Computed values

crystal  space group  case  theory  remark  result
P6/mmm TaB2(0001) on P63/mmc Ta2GaC(0001)  -  -  r2SCAN+rVV10  -  work of separation 6.74 J/m²; shortest interatomic distance across the interface 3.01 Å; work function difference (TaB<sub>2</sub> minus Ta<sub>2</sub>GaC) -0.17 eV
Pu<sub>2</sub>Hg<sub>3</sub>Bi<sub>3</sub>  P-4m2  -  DFT-r2SCAN  -  site magnetic moment (max.) 5.32 Bohr magnetons; saturation magnetic polarisation J<sub>s</sub> 0.00 T; magnitude of the spin polarisation of the Fermi-level density of states 0.00 %; energy by which FM order is favored over the best competing order -24 meV per magnetic atom
TlPuCl6  R-3  -  r2SCAN+U  -  energy above the convex hull 127 meV atom⁻¹; calculated density 4.23 g/cm³
Sr<sub>3</sub>Sn<sub>5</sub>  Cmcm  -  DFT-r2SCAN  metallic, and in good metals electrons carry most of the heat  B/G 1.75; longitudinal sound velocity 3.35 km s⁻¹; transverse speed of sound 1.91 km s⁻¹; v<sub>m</sub> 2.12 km s⁻¹; Debye characteristic temperature 200 K; κ<sub>ph</sub>,min 0.40 W/m-K
SrCaZnAs<sub>2</sub>  Cmc2<sub>1</sub>  -  r2SCAN+rVV10  -  energy above the convex hull 0.0 meV atom⁻¹; atomisation energy per atom 3.58 eV atom⁻¹; calculated density 4.61 g/cm³
LaPt2Ga5  Immm  -  DFT-r2SCAN  -  interband contribution to ε<sub>2</sub> at 0.5 eV 33; interband contribution to ε<sub>2</sub> at 0.75 eV 35; interband contribution to ε<sub>2</sub> at 1 eV 32; interband contribution to ε<sub>2</sub> at 1.25 eV 29; interband contribution to ε<sub>2</sub> at 1.5 eV 27; interband contribution to ε<sub>2</sub> at 2 eV 23
Be<sub>3</sub>MoN<sub>4</sub>  Pmn2<sub>1</sub>  -  DFT-r2SCAN  -  mean atomic volume 8.8 Å³ per atom
TiIrCuIn  F-43m  -  DFT-r2SCAN  -  formation enthalpy -0.42 eV atom⁻¹
YRuGa3  Pm-3m  -  DFT-r2SCAN  -  reflectance (λ = 450 nm) 50 %; reflectance (λ = 550 nm) 55 %; reflectance (λ = 633 nm) 55 %; reflectance (λ = 650 nm) 56 %
BiAuSnTe<sub>3</sub>  P2<sub>1</sub>/m  -  r2SCAN+rVV10  -  effective mass of holes in the b direction 0.10 m0; effective hole mass 9° away from the [101] direction 0.81 m0; m<sub>h</sub>* along [10−1] 2.8 m0
β-AlGaO3/β-Al1.5In0.25Ga0.25O3 on β-Al1.5In0.25Ga0.25O3(001)  -  -  a dielectric-dependent hybrid with spin–orbit coupling  -  CBO (β-Al<sub>1.5</sub>In<sub>0.25</sub>Ga<sub>0.25</sub>O<sub>3</sub> − β-AlGaO<sub>3</sub>) -0.055 eV; calculated energy gap of β-AlGaO<sub>3</sub> 6.274 eV; calculated energy gap of β-Al<sub>1.5</sub>In<sub>0.25</sub>Ga<sub>0.25</sub>O<sub>3</sub> 6.341 eV
Sc3Rh7P4  C2/m  -  DFT-r2SCAN  -  average net Bader charge per Sc atom 1.66 e; average net Bader charge per Rh atom -0.46 e; average net Bader charge per P atom -0.44 e
ordered Hg<sub>0.5</sub>Cd<sub>0.5</sub>O  C2/m  La incorporated on the Hg sublattice, μ<sub>i</sub> fixed by the host's decomposition phases  r2SCAN with HSE06 band edges  further charges may be stable; The perfect crystal gains by a distortion that a defect or a carrier set off in the larger supercell, so it is probably unstable at 0 K, and these numbers are for the undistorted form  formation energy in the 0 charge state with the Fermi level at the valence band maximum 3.24 eV
V<sub>2</sub>Pt<sub>9</sub>In  P4/mmm  -  DFT-r2SCAN  -  bulk modulus 240 GPa
IrTe<sub>6</sub>Cl<sub>3</sub>  R-3c  -  HSE06+D3  -  calculated E<sub>gap</sub> 1.66 eV
orthorhombic CoSb<sub>2</sub>  -  conduction electrons  HSE06 with spin–orbit coupling  -  thermoelectric power at 900 K and a carrier density of 1e+18 cm⁻³ -1 uV/K; thermoelectric power at 900 K and a carrier density of 1e+19 cm⁻³ -1 uV/K; thermoelectric power at 900 K and a carrier density of 1e+20 cm⁻³ -2 uV/K; thermoelectric power at 900 K and a carrier density of 1e+21 cm⁻³ -5 uV/K